{"compound": "monoclinic C17H13NO2", "space_group": "P21", "method": "r²SCAN+rVV10", "electrons per atom (filled shells, N 2p)": 3.6, "band centre from the valence band top (filled shells, N 2p) [eV]": -2.97}
{"compound": "rhombohedral NaPbIn2Br6", "space_group": "R3", "method": "r²SCAN+rVV10", "energy above hull [meV/atom]": 106, "cohesive energy [eV/atom]": 2.84, "density [g/cm³]": 4.60, "formation energy with spin-orbit coupling [eV/atom]": -0.967}
{"compound": "trigonal AcPaNi2Si2", "space_group": "P-3m1", "method": "DFT (r2SCAN)", "volume [Å³/atom]": 19.8}
{"compound": "YTlGeI6", "space_group": "P312", "method": "DFT (r2SCAN)", "lowest optical phonon at the zone centre (negative if imaginary) [cm⁻¹]": 18.78, "mean electronic relative permittivity": 4.891, "long-wavelength refractive index (mean over directions)": 2.212, "birefringence (extraordinary less ordinary index)": -0.129}
{"compound": "orthorhombic AuAlSe2", "space_group": "Ibam", "method": "r²SCAN+rVV10", "hole mass (along c) [m_e]": 0.16, "hole mass (along b) [m_e]": 0.54, "hole mass (along a) [m_e]": 0.83}
{"compound": "trigonal SrCd2As2", "space_group": "P-3m1", "system": "conduction-band electrons", "method": "HSE06 + spin-orbit coupling", "Seebeck coefficient at 300 K (doping 1e+18 per cm³) [μV/K]": -191, "Seebeck coefficient at 300 K (doping 1e+19 per cm³) [μV/K]": -77, "Seebeck coefficient at 300 K (doping 1e+20 per cm³) [μV/K]": -45}
{"compound": "type-II clathrate Na3Si17", "method": "DFT (r2SCAN)", "absorption of a small sphere in water (400 to 700 nm) [μm²/μm³]": 3.8, "absorption of a small sphere in water (700 to 1350 nm) [μm²/μm³]": 15}
{"compound": "Zn3TeSe2", "space_group": "Cc", "method": "r²SCAN + spin-orbit coupling", "undoped Seebeck coefficient (best conducting, 900 K) [μV/K]": -539, "undoped Seebeck coefficient (second, 900 K) [μV/K]": -648, "undoped Seebeck coefficient (third, 900 K) [μV/K]": -669}
{"compound": "Ba3In(BO3)3", "space_group": "R-3", "method": "r²SCAN shifted to the HSE06 gap", "refractive index at long wavelengths": 1.77, "electronic permittivity": 3.13, "refractive index at 589 nm": 1.79, "birefringence at long wavelengths": 0.007, "birefringence at 589 nm": 0.008, "Abbe number": 56}
{"compound": "K2NpHfS4", "space_group": "P2/m", "method": "DFT (r2SCAN)", "nearest neighbours (Hf–S) [Å]": 2.60, "nearest neighbours (Np–S) [Å]": 2.80, "nearest neighbours (K–S) [Å]": 3.08}
{"compound": "Ba2Cu(OH)6", "space_group": "P21/c", "method": "DFT (r2SCAN)", "magnetic moment [μB/atom]": 0.00}
{"compound": "corundum-type Mg4Nb2O9(0001)/rhombohedral GeSb2Te4(0001) heterojunction", "method": "r²SCAN+rVV10 with HSE06 band edges", "valence offset (film less substrate) [eV]": -0.914, "conduction offset (film less substrate) [eV]": 4.10}
{"compound": "triclinic Ba(AsF6)F", "space_group": "P-1", "method": "r²SCAN shifted to the HSE06 gap", "refractive index at long wavelengths": 1.48, "electronic permittivity": 2.20, "refractive index at 589 nm": 1.49, "birefringence at long wavelengths": 0.024, "birefringence at 589 nm": 0.025, "Abbe number": 97}
{"compound": "Lu2Ru2O7", "space_group": "Fd-3m", "method": "DFT (r2SCAN)", "magnetic moment [μB/atom]": 0.00}
{"compound": "rhombohedral ordered Mg0.8Zn0.2O", "space_group": "R-3m", "system": "ε_biax = +0.8% in the (0001) plane", "method": "DFT (r2SCAN)", "strain normal to the (0001) plane [%]": -0.348}
{"compound": "Ag8Ru8O27", "space_group": "P-1", "method": "DFT (r2SCAN)", "formation energy [eV/atom]": -0.61}